compound, space group, method, result
Ge2Te3, "P-31m, trigonal", r2SCAN+rVV10, energy above hull 19 meV/atom; cohesive energy 3.16 eV/atom; states at Fermi level 0.39 per eV per atom; unenhanced Sommerfeld coefficient 4.55 mJ/(mol K²); density 5.95 g/cm³; formation energy with spin-orbit coupling -0.036 eV/atom
ordered AlAs0.5P0.5, "P-4m2, tetragonal", harmonic phonons in HSE06 (as a correction to r2SCAN's), "harmonic heat capacity at 298 K by HSE06 42.4 J/(mol K); ratio of the lowest phonon gap's upper edge to its lower (1 if there is no gap) by HSE06 1.17; highest phonon at Γ without the LO shift by HSE06 422 cm⁻¹; most imaginary phonon (negative, or 0 if there is none) by HSE06 0 cm⁻¹; lowest optical phonon at Γ (negative if imaginary) by HSE06 129 cm⁻¹; mean phonon frequency by HSE06 275 cm⁻¹"